Simulation summary

r²SCAN run on Hf2Ba4C2O7 (space group P4/mmm) finished: unit cell volume (15 atoms) = 261.3 Å³
mBEEF run on palladium monogermanide (space group F-43m) finished: cell volume V = 172.7 Å³, number of atoms in the cell = 8, volume per atom = 21.59 Å³
rev-vdW-DF2 run on CaBi (space group P63/mmc) finished: cell volume = 137.1 Å³, number of atoms in the cell = 4
r²SCAN run on Zn2Eu2GeSi (space group P-6m2) finished: cell volume = 134.2 Å³, number of formula units Z = 1
rVV10 run on α-tantalum hemicarbide finished: volume of the conventional unit cell = 42.70 Å³, number of atoms in the cell = 3
r²SCAN run on MgPd2Sb (space group Fm-3m) finished: unit-cell volume = 273.4 Å³, number of formula units Z = 4, volume per atom = 17.09 Å³
GGA-PBE run on AlZr (space group Pm-3m) finished: conventional cell volume (2 atoms) = 38.78 Å³, volume per atom = 19.39 Å³
r²SCAN run on Ga3MnSc2 (space group Fmmm) finished: unit cell volume (48 atoms) = 841.9 Å³, volume per atom = 17.54 Å³
r²SCAN run on silicon carbide (space group Cmc2_1) finished: volume of the conventional unit cell = 254.4 Å³, number of atoms in the cell = 24
GGA-PBE run on Al4IrLaSi2 (space group P4/mmm) finished: volume of the unit cell = 147.8 Å³, number of atoms in the cell = 8, volume per atom = 18.48 Å³
r²SCAN run on Rb2AsTe2 (space group C2/m) finished: unit cell volume = 849.4 Å³, number of atoms in the cell = 20, volume per atom = 42.47 Å³
SevenNet-l3i5 (machine-learned potential) run on Al2GaN3 (space group I-4m2) finished: cell volume V (12 atoms) = 131.8 Å³
PET-MAD-S 1.6 (machine-learned potential) run on AgLaMgSi2 (space group I-4m2) finished: volume of the conventional unit cell = 204.8 Å³, number of formula units Z = 2
r²SCAN run on NbLiNa2F6 (space group P2_1/c) finished: cell volume V (Z = 2) = 241.2 Å³, volume per atom = 12.06 Å³
MACE-MPA-0 (machine-learned potential) run on In2Te (space group C2/m) (remark: doubtful) finished: volume of the conventional unit cell (Z = 4) = 383.9 Å³
r²SCAN run on Th2SrRaO6 (space group Pmn2_1) finished: conventional cell volume = 359.2 Å³, number of atoms in the cell = 20
SevenNet-l3i5 (machine-learned potential) run on scandium arsenate (space group Cmcm) finished: volume of the conventional unit cell (Z = 4) = 321.6 Å³
r2SCAN+rVV10 run on MnPo2 (space group P-3m1) finished: conventional cell volume (Z = 1) = 87.18 Å³
PET-OMat-S+D3(BJ) (machine-learned potential) run on zinc-blende indium phosphide (space group F-43m) finished: conventional cell volume (8 atoms) = 204.5 Å³
OFR2 run on NbTa2N3 (space group P-62c) finished: volume of the conventional unit cell (12 atoms) = 136.2 Å³, volume per atom = 11.35 Å³
r2SCAN+D3(BJ) run on AsTe2 (space group C2/m) finished: unit-cell volume (Z = 8) = 741.9 Å³
GGA-PBEsol run on V2AuCuO6 (space group R3) (remark: doubtful: it relaxed to a cell whose proportions differ from the given one's by over 8%) finished: volume of the conventional unit cell (hexagonal axes) = 323.8 Å³, number of formula units Z = 3
r²SCAN run on Ni9MoSb2 (space group P4/mmm) finished: unit cell volume (Z = 1) = 147.6 Å³
GFN1-xTB (tight binding) run on SiGe (space group P6_3/mmc) finished: cell volume V = 74.31 Å³, number of formula units Z = 2